* RuFeV in P-3m1: r²SCAN cell volume V 77.76 Å³, number of atoms in the cell 6
* WBaF8 in P-62m: r²SCAN cell volume V 157.2 Å³, number of atoms in the cell 10, volume per atom 15.72 Å³
* NiCo3S4 in P-3m1: r2SCAN+rVV10 cell volume V (48 atoms) 659.5 Å³
* AlNbZrC in P-6m2: PBEsol cell volume V 123.9 Å³, number of formula units Z 2, volume per atom 15.49 Å³
* FeLa in R-3m: r2SCAN+rVV10 cell volume V (hexagonal axes) 292.1 Å³, number of formula units Z 6
* Zn6SSe5 in P3m1: Stillinger-Weber (force field) cell volume V (Z = 1) 267.6 Å³, volume per atom 22.30 Å³
* Al4LaC3N in P-1: r²SCAN cell volume V 224.1 Å³, number of formula units Z 2
* Pd2Ca2AsP in Cm: PET-OMat-S (machine-learned potential) cell volume V (12 atoms) 254.3 Å³
* Ir2O2F3 in C2/c: SevenNet-0 (machine-learned potential) cell volume V (28 atoms) 342.3 Å³
* chalcopyrite MgSiN2 in I-42d: HSE06 cell volume V 168.2 Å³, number of formula units Z 4
* Ti5Te4 in I4/m: r2SCAN+rVV10 cell volume V 392.8 Å³, number of atoms in the cell 18
* C15 LaRu2 in Fd-3m: PBE cell volume V 458.1 Å³, number of atoms in the cell 24, volume per atom 19.09 Å³